First-principles data

Task: estimate the DFT (r2SCAN) result for Ni5GaP2 [No. 71].
Answer: unscreened plasma energy of free electrons 4.60 eV, least unscreened plasma energy over polarisations 3.91 eV, lowest plasmon 20.24 eV, plasmonic quality −ε1/ε2 at 633 nm 0.53, sunlight absorbed by an opaque piece 37 % and daylight through a 10 nm film 36 %

Task: estimate the DFT (r2SCAN) result for La2Ni2Zn15 [No. 166].
Answer: unscreened plasma energy of free electrons 3.50 eV, least unscreened plasma energy over polarisations 3.19 eV, lowest plasmon 12.63 eV, plasmonic quality −ε1/ε2 at 633 nm 0.28, sunlight absorbed by an opaque piece 33 % and daylight through a 10 nm film 20 %